Formula & Symmetry & Method & Remark & Result \\
\hline
CdAg2GeTeSe3 & #8 & r²SCAN + SOC & The undoped crystal's own electrons and holes change the coefficient by 10 μV/K or more up to 10¹⁸ per cm³ at 300 K, up to 10¹⁹ at 600 K and up to 10²⁰ at 900 K, and the second set's often at heavier doping and lower temperature too. Those values, of which some even have their sign reversed, hang on the gap, and on giving electrons and holes the same relaxation time. r2SCAN usually makes a gap too narrow. HSE06 gives these bands a gap of 0.65 eV & intrinsic conductivity per relaxation time σ/τ at 300 K along the least conductive axis 0.032 ×10¹⁸ per Ω m s; intrinsic conductivity per relaxation time σ/τ at 600 K along the least conductive axis 0.47 ×10¹⁸ per Ω m s; intrinsic conductivity per relaxation time σ/τ at 900 K along the least conductive axis 1.4 ×10¹⁸ per Ω m s \\
CdCaGe & #189 & HSE06 + SOC & - & undoped electrical conductivity over relaxation time along the a axis at 300 K 8.9 ×10¹⁸ per Ω m s; undoped electrical conductivity over relaxation time along the a axis at 600 K 11 ×10¹⁸ per Ω m s; undoped electrical conductivity over relaxation time along the a axis at 900 K 15 ×10¹⁸ per Ω m s; relaxation-time-normalized electrical conductivity of the undoped crystal parallel to the c axis at 300 K 21 ×10¹⁸ per Ω m s; relaxation-time-normalized electrical conductivity of the undoped crystal parallel to the c axis at 600 K 24 ×10¹⁸ per Ω m s; relaxation-time-normalized electrical conductivity of the undoped crystal parallel to the c axis at 900 K 29 ×10¹⁸ per Ω m s \\